DFT results

Sr2Pt6GeSi (C2/m, No. 12) by DFT-r2SCAN => quadrupole coupling size (Ge) 45.8 MHz, highest NQR line (Ge) 7.60 MHz, field gradient Vzz (Si) -3.71 ×10²¹ V/m²
amorphous (HfO2)0.446(Ta2O5)0.153(SiO2)0.28(La2O3)0.121 by DFT-r2SCAN (remark: a learned potential made the glass) => static dielectric constant 15.626
Ta2VMo3 (P4/mmm) by DFT-r2SCAN => formation energy -0.1 eV per atom
PuSb (plutonium antimonide) (Fm-3m, No. 225) by r2SCAN+rVV10 => electrons per atom (filled shells, Pu 6d) 2.2, electrons per atom (filled shells, Pu 5f) 5.3, band centre from the Fermi level (filled shells, Pu 5f) -1.22 eV, electrons per atom (filled shells, Sb 5s) 1.4, band centre from the Fermi level (filled shells, Sb 5s) -8.87 eV, electrons per atom (filled shells, Sb 5p) 3.5
Y4Hf3O12 (yttrium hafnium oxide) (P-1, No. 2), missing O atom, site 2i at 0.33 0.42 0.53 by r2SCAN with HSE06 band edges (remark: further charges may be stable) => zero phonon line (hole capture at charge +1) 3.83 eV
Y3MgPd2CuAl2 (Amm2, No. 38) by DFT-r2SCAN => volume 20 Å³ per atom
In-Ga-Bi compound In2GaBi (P21/m, No. 11) by r2SCAN+rVV10 => reflectance (450 nm) 83 %, reflectance (550 nm) 84 %, reflectance (633 nm) 84 %, reflectance (650 nm) 84 %
Na2SrCeBr8 (sodium strontium cerium bromide) (P2/m, No. 10) by DFT-r2SCAN => r2SCAN gap without the coupling 0.60 eV
Hf-Zr-Au compound HfZrAu2 (P4mm, No. 99) by TASK => density of states within about 0.2 eV of the Fermi level 0.442 states/eV per atom, mean Fermi velocity 5.181 10⁵ m/s
Sn2GeTe3 (P-3m1, No. 164) by r2SCAN+rVV10 => mean Bader charge (Sn) 0.68 e, mean Bader charge (Ge) 0.44 e, mean Bader charge (Te) -0.60 e
Y3PdO6 (yttrium palladium oxide) (R-3, No. 148) by DFT-r2SCAN => energy above hull 87 meV/atom, cohesive energy 6.34 eV/atom, density 5.50 g/cm³
Gd6MgSi2S14 (P3) by DFT-r2SCAN => electron density of states mass 2.1 m_e, effective density of conduction states at 300 K 7.6e+19 per cm³, distance to the next conduction band of its spin 0.14 eV, distance to the conduction bottom of the other spin 0.01 eV, hole mass 1.6 m_e, hole density of states mass 1.8 m_e